Mo4Na6O21U2 (space group P-1) by r2SCAN => O 2p orbital occupancy per atom 4.7, mean energy of the filled oxygen 2p states measured from the valence band edge -2.13 eV
BiGaSr (space group Pnma) by r2SCAN+rVV10 (remark: metallic, and in good metals electrons carry most of the heat) => Pugh's ductility index (B/G) 2.10, longitudinal sound velocity 2.99 km s⁻¹, shear wave velocity 1.62 km s⁻¹, average speed of sound 1.80 km s⁻¹, θ_Debye 170 K, minimum lattice thermal conductivity 0.35 W/m·K
Pd3Te4 (space group C2/m) by r2SCAN+rVV10 => density ρ 8.47 g/cm3, formation energy ΔEcp relative to the most competing phases 12 meV per atom, cohesive energy per atom 3.69 eV atom⁻¹, electronic density of states at the Fermi level N(EF) 0.43 per eV per atom
AuCNi3 (space group Pm-3m) by r2SCAN => total magnetic moment per atom 0.19 μB per atom
CNi6Sc2 (space group P4/mmm) by r2SCAN => Sc 3d projected DOS at the Fermi level (states/eV per Sc atom) 0.19, Ni 3d projected DOS at the Fermi level (states/eV per Ni atom) 0.63, C 2p projected DOS at the Fermi level (states/eV per C atom) 0.69
Zn3(HPO4)(SeO3)2·H2O (space group P-1) by r2SCAN => energy above the hull (EAH) 0.0 meV per atom, cohesive energy per atom 4.00 eV atom⁻¹, density ρ 4.05 g/cm3
CoNi (space group Pmma), pressure: 20 GPa by LDA => total magnetic moment per atom 1.11 μB per atom [expt.: Co0.5Ni0.5 (alloy, fcc, Fm-3m) at ambient pressure: saturation moment per atom 1.173 μB (298 K)]
AgBaSb2 (space group P4/nmm) by r2SCAN+rVV10 => intensity reflection coefficient at 450 nm 29 %, intensity reflection coefficient at 550 nm 24 %, intensity reflection coefficient at 633 nm 53 %, intensity reflection coefficient at 650 nm 58 %
Ti2TaSiGe5 (space group C2) by HSE03 => volume per atom 15.5 Å³ per atom
AgSrTe3Y (space group Pnma) by r2SCAN => volume per atom 31.3 Å³ per atom
ordered K0.5Na0.5Mg0.25Zn0.75P (space group Fmm2) by HSE06 (remark: without LO-TO splitting) => top zone-centre optical mode 339 1/cm
sodium tetraiodoaluminate (space group I-4) by PET-OMAD-S (machine-learned potential) (remark: doubtful: it relaxed to a cell whose proportions differ from the given one's by over 8%; without LO-TO splitting) => top zone-centre optical mode 327 1/cm
BaWNiAs2 (space group I-4m2) by SevenNet-0 (machine-learned potential) => elastic stiffness c44 21.78 GPa, highest phonon frequency at q = 0 for the cell used in the calculation 213.0 1/cm, νH 0.392
largely disordered lead/amorphous hafnium oxide gate stack, interfacial oxygen 4.5 nm⁻² by r2SCAN (remark: a learned potential made the glass) => separated-electrode WF 4.868 eV
C17H18OS2 (space group Iba2) by r2SCAN+rVV10 => magnitude of the S quadrupole coupling constant 44.4 MHz, highest zero-field quadrupole resonance frequency of the S nuclei 23.5 MHz
LiO3Pu (space group Pnma) by r2SCAN+U => volume per atom 12.6 Å³ per atom